First-principles data

DFT (PBEsol) gives HfZr₃O₈ [R3̄m] a cell volume V (hexagonal axes) of 387.6 Å³, a number of formula units Z of 3 and a volume per atom of 10.77 Å³.
hybrid DFT (HSE06) predicts that NbRu2Co [Pmm2] has a cell volume V (8 atoms) of 107.1 Å³.
r2SCAN+U+rVV10 predicts that AgVNO₅ [P1̄] has a unit-cell volume of 387.2 Å³ and a number of atoms in the cell of 32.
DFT (r2SCAN) predicts that BeB₂N₂ [R3̄m] has a unit cell volume (hexagonal axes, Z = 3) of 91.65 Å³ and a volume per atom of 6.110 Å³.
DFT (r2SCAN) gives Cr₂HfS₄ [C2/m] a volume of the unit cell of 257.9 Å³ and a number of formula units Z of 2.
r2SCAN+rVV10 predicts that RbBiMgNiO6 [P312] has a volume of the conventional unit cell of 158.3 Å³ and a number of atoms in the cell of 10.
DFT (PBEsol) predicts that HfZrTi₂Si₄ [Pmmm] has a volume of the conventional unit cell of 126.1 Å³, a number of formula units Z of 1 and a volume per atom of 15.76 Å³.
DFT (r2SCAN) gives Ti3NSe [Cmcm] a unit cell volume (20 atoms) of 268.0 Å³.
DFT (r2SCAN) predicts that SrAu₂Ga₂ [P4/nmm] has a volume of the conventional unit cell (10 atoms) of 213.7 Å³.
DFT (r2SCAN) predicts that Pb₂DyTaO₆ [P2₁/c] has a unit cell volume of 585.2 Å³ and a number of formula units Z of 4.
DFT (r2SCAN) predicts that hexagonal La2O2S [P-3m1] has a unit-cell volume (5 atoms) of 99.20 Å³.
DFT (PBEsol) gives Co5Cu2Ti7 [P4/mmm] a unit cell volume (14 atoms) of 181.7 Å³.
r2SCAN+rVV10 gives ordered Hg₀.₂₅Cd₀.₇₅Te₀.₂₅Se₀.₇₅ [R3m] a unit cell volume (hexagonal axes) of 719.8 Å³ and a number of atoms in the cell of 24.
DFT (PBEsol) gives PtGeSTe [C2/m] a volume of the conventional unit cell of 328.6 Å³ and a number of formula units Z of 4.
DFT (r2SCAN) gives La₂Al₃ [Cmce] a cell volume V of 513.4 Å³ and a number of atoms in the cell of 20.
DFT (PBE) predicts that BaSr2VAs3 [Cmce] has a cell volume V of 1709 Å³, a number of formula units Z of 8 and a volume per atom of 30.52 Å³.
DFT (r2SCAN) gives CsNaLi₂Se₂ [P4mm] a cell volume V of 159.8 Å³ and a number of formula units Z of 1.
DFT (PBE) predicts that ordered Hf₀.₅Ti₀.₅O₂ [Pc] has a unit-cell volume of 132.2 Å³ and a number of atoms in the cell of 12.
BEEF-vdW predicts that ordered AlP₀.₂₅As₀.₇₅ [C2/m] has a conventional cell volume of 289.5 Å³, a number of atoms in the cell of 16 and a volume per atom of 18.09 Å³.
DFT (r2SCAN) predicts that FeIr4B2 [P-3m1] has a volume of the unit cell (Z = 1) of 84.00 Å³.
DFT (r2SCAN) gives CsLiFeS₂ [Cmme] a volume of the unit cell of 467.2 Å³, a number of formula units Z of 4 and a volume per atom of 23.36 Å³.
r2SCAN+rVV10 gives NbPt₂SSe₅ [P3m1] a unit cell volume of 195.1 Å³ and a number of atoms in the cell of 9.
DFT (r2SCAN) gives La₂Co₂PbGe₃Si₂ [Cm] a unit cell volume of 768.5 Å³ and a number of formula units Z of 4.
DFT (PBEsol) gives Cr3Al2C2 [Cmmm] (remark: not the ground state) a unit-cell volume (Z = 2) of 150.0 Å³.
DFT (r2SCAN) predicts that KBiTi₂O₆ [Amm2] has a unit cell volume of 246.6 Å³, a number of atoms in the cell of 20 and a volume per atom of 12.33 Å³.
optB86b-vdW gives Mn₃Pt [Pm3̄m] a unit-cell volume (4 atoms) of 47.22 Å³.
DFT (PBEsol) predicts that CuSrH₃ [Pm3̄m] has a cell volume V of 51.11 Å³ and a number of atoms in the cell of 5.
DFT (r2SCAN) predicts that Ca₂Fe₆P₅ [I4/mmm] has a unit-cell volume of 399.9 Å³ and a number of formula units Z of 2.
EAM (force field) predicts that Ti₄AuAg [Cmmm] (remark: doubtful: it relaxed to a cell whose proportions differ from the given one's by over 8%) has a unit-cell volume (12 atoms) of 214.9 Å³.
PET-OMat-S+D3(BJ) (machine-learned potential) gives Bi₃SbS₄Br₄ [Pm] a cell volume V (12 atoms) of 320.3 Å³ and a volume per atom of 26.69 Å³.
DFT (PBEsol) gives LaPbSbO₆ [P312] a unit-cell volume of 133.3 Å³, a number of formula units Z of 1 and a volume per atom of 14.82 Å³.
hybrid DFT (HSE06) gives LaNb₂Ru₃ [P4/mmm] a unit cell volume (6 atoms) of 106.8 Å³.